Formula  Symmetry  Case  Functional  Remark  Result  measured
ZnBe4Se4S  P21  -  r2SCAN+rVV10, without spin-orbit coupling, averaged at 300 K, over all directions  -  average hole effective mass 0.98 m₀  -
CsCl-type MgAu(211)  -  -  r²SCAN  -  surface energy γ 1.0 J/m^2  -
monoclinic CuCrV₄O₁₂  C2, No. 5  -  r2SCAN+U  -  elastic constant C11 130 GPa; elastic constant C12 57.7 GPa; elastic constant C13 53.0 GPa; elastic constant C22 104 GPa; elastic constant C23 50.2 GPa; elastic constant C33 116 GPa  -
orthorhombic Ca₂PtO₄(100)  Pbam, No. 55  11.4 Å slab  r2SCAN+rVV10  -  surface ionization potential 4.4 eV  -
CaYGa4  P6/mmm  (0001) surface  r²SCAN  -  r2SCAN molecular adsorption energy of N₂ -1.06 eV  -
hexagonal Ni₂Si(112̄0)  -  Ni₂Si-terminated, with Ni₂Si beneath  r²SCAN  -  vacuum work function 5.1 eV  Ni2Si (Pnma): work function 4.94 eV
cubic W₃Mo  Fm3̄m, No. 225  -  r²SCAN  -  atomic volume 16 Å3/atom  -
orthorhombic Zr₂TaC₃  Immm, No. 71  -  HSE  -  computed band gap 0.0 eV  -
Rb2PrErTe4  P2/m  -  r2SCAN+rVV10 shifted to the HSE06 gap  -  refractive index extrapolated to infinite wavelength 2.48; ε_∞ 6.17; refractive index at 589 nm 2.81; long-wavelength birefringence 0.169; Δn at 589 nm 0.320; optical absorption edge at 1 μm⁻¹ (direct transitions only) 2.58 eV  -
tetragonal Cu₂ZnSnS₄  P4̄2c, No. 112  -  r2SCAN+SOC  The undoped crystal's own electrons and holes change the coefficient by 10 μV/K or more up to 10¹⁸ per cm³ at 600 K and up to 10¹⁹ at 900 K, and the second set's often at heavier doping and lower temperature too. Those values, of which some even have their sign reversed, hang on the gap, and on giving electrons and holes the same relaxation time. r2SCAN usually makes a gap too narrow. HSE06 gives these bands a gap of 1.28 eV  conductivity-to-relaxation-time ratio (undoped, a direction, 300 K) 0.00022 ×10¹⁸ per Ω m s; conductivity-to-relaxation-time ratio (undoped, a direction, 600 K) 0.057 ×10¹⁸ per Ω m s; conductivity-to-relaxation-time ratio (undoped, a direction, 900 K) 0.45 ×10¹⁸ per Ω m s; c-axis electrical conductivity per relaxation time σ/τ of the undoped material at room temperature 0.00024 ×10¹⁸ per Ω m s; c-axis electrical conductivity per relaxation time σ/τ of the undoped material at 600 K 0.057 ×10¹⁸ per Ω m s; c-axis electrical conductivity per relaxation time σ/τ of the undoped material at 900 K 0.43 ×10¹⁸ per Ω m s  -
tetragonal MoCoRhCu  I4̄m2, No. 119  -  GGA-PBEsol  doubtful: it relaxed to a cell whose proportions differ from the given one's by over 8%  atomic volume 12 Å3/atom  -
tetragonal BaInGeF  P4/nmm, No. 129  valence-band holes  r2SCAN+SOC  The undoped crystal's own electrons and holes change the coefficient by 10 μV/K or more up to 10²⁰ per cm³ at 300 K, up to 10²¹ at 600 K and up to 10²¹ at 900 K, and the second set's often at heavier doping and lower temperature too. Those values, of which some even have their sign reversed, hang on the overlap, and on giving electrons and holes the same relaxation time. r2SCAN can close a real gap. HSE06 gives these bands no gap  highest power factor normalised by the relaxation time at 600 K 8.9 ×10¹⁰ W/(m K² s); highest power factor normalised by the relaxation time at 900 K 7.8 ×10¹⁰ W/(m K² s)  -